First-principles data

L12 Mg3In (Pm-3m) | PBE | unit cell volume (Z = 1): 91.19 Å³
ScAgNiSn (F-43m) | HSE06 | unit-cell volume (16 atoms): 275.1 Å³
Ta<sub>2</sub>W<sub>4</sub>Mo (R-3m) | r2SCAN+SOC | conventional cell volume (hexagonal axes, 21 atoms): 343.7 Å³ | volume per atom: 16.37 Å³
LaRuAs<sub>2</sub> (R-3m) | r²SCAN | unit-cell volume (hexagonal axes, Z = 3): 243.6 Å³
Bi4Po3 (R-3m) | vdW-DF-cx | unit-cell volume (hexagonal axes, 21 atoms): 741.7 Å³
NbMo5W2 (P-4m2) | PET-OMat-S (machine-learned potential) | unit cell volume: 131.6 Å³ | number of formula units Z: 1
BaSrMgLaTe<sub>4</sub> (P2/m) | HISS | unit-cell volume: 278.0 Å³ | number of atoms in the cell: 8
CsGeBiI<sub>6</sub> (P312) | mBEEF | volume of the conventional unit cell: 462.9 Å³ | number of atoms in the cell: 9
α-InCl (P213) | PBE+D3 | volume of the unit cell (Z = 32): 1834 Å³
GaAlNP (Pmm2) | PBEsol | conventional cell volume: 60.28 Å³ | number of formula units Z: 1
SrRh<sub>2</sub>Sn<sub>2</sub> (Fmmm) | rev-vdW-DF2 | unit cell volume: 470.2 Å³ | number of atoms in the cell: 20
spinel zinc ferrite (Fd-3m) | HSEsol | unit cell volume (Z = 8): 586.3 Å³ | volume per atom: 10.47 Å³